Ca2Mn3CuGe4 in P-4m2 by r²SCAN with spin–orbit coupling => magnetocrystalline anisotropy constant 0.17 MJ/m³, E_MCA 0.066 meV per magnetic atom, anisotropy field Ba 1.7 T, magnetic hardness parameter 1.85, theoretical maximum energy product 12 kJ/m³, spin magnetisation 0.25 T
Mn2PtO6 in P321 by r²SCAN+U => mean Bader charge on manganese atoms 2.03 e, mean Bader charge on platinum atoms 1.74 e, mean Bader charge on oxygen atoms -0.97 e
Ta2O5(100) on a K3P(0001) substrate by r²SCAN+rVV10 with HSE06 band edges => valence band offset ΔEv (positive if lower in K3P) -4.22 eV, conduction band offset ΔEc (positive if lower in K3P) -0.40 eV
Rb2DyErSe4 in P2/m by DFT-HSE06 (remark: 4f levels left out) => calculated energy band gap 2.71 eV
Al0.1875Ga0.8125As0.375P0.625/In0.3125Al0.0625Ga0.625P heterojunction, pseudomorphic on GaAs(110) by HSE06 with spin–orbit coupling => conduction band offset ΔEc (positive if lower in Al0.1875Ga0.8125As0.375P0.625) 0.001 eV, valence band offset ΔEv (positive if lower in In0.3125Al0.0625Ga0.625P) 0.159 eV, calculated energy gap of Al0.1875Ga0.8125As0.375P0.625 1.853 eV, calculated energy gap of In0.3125Al0.0625Ga0.625P 2.012 eV
Ti3Ta4W12Ru4Os4Sn3 in Cmmm by r²SCAN, with independent particles => 248 nm k value of the film 2.92, film RI at 248 nm 2.74
MnTiGeO6 in P4_2nm by r²SCAN+U => Mn 3d electron count per atom (filled states) 4.7, occupied Mn 3d band centre relative to the VBM -4.44 eV, Ti 3d electron count per atom (filled states) 1.8, occupied Ti 3d band centre relative to the VBM -3.84 eV, Ge 4s electron count per atom (filled states) 0.6, occupied Ge 4s band centre relative to the VBM -8.21 eV
V4SnC2Se (11-20) surface in P-6m2, d_slab = 4.6 Å by HISS => vacuum work function 4.24 eV
CuBO2 in I-42d, conduction electrons by HSE06 with spin–orbit coupling => thermoelectric power at 300 K and a carrier density of 1e+18 cm⁻³ -408 μV/K, thermoelectric power at 300 K and a carrier density of 1e+19 cm⁻³ -216 μV/K, thermoelectric power at 300 K and a carrier density of 1e+20 cm⁻³ -71 μV/K
AgGa3As2Se2 in P-4m2, at a temperature of 300 K by DFT-r2SCAN => κL along a in a single 100 nm grain 2.4 W/m·K, lattice thermal conductivity along the b axis within a single 100 nm grain 2.4 W/m·K, κL ∥ c (within one 100 nm grain) 0.57 W/m·K
Ag2MgP2S6 in C2/c by DFT-r2SCAN => energy above the convex hull 0.0 meV atom⁻¹, cohesion energy 3.47 eV atom⁻¹, ρ_calc 3.46 g/cm³
Zn3(HPO4)(SeO3)2·H2O in P-1 by r²SCAN shifted to the HSE06 gap => long-wavelength refractive index 1.74, optical dielectric constant 3.04, n at 589 nm 1.76, Δn (long-wavelength limit) 0.059, birefringence Δn at 589 nm 0.062, Abbe number Vd 49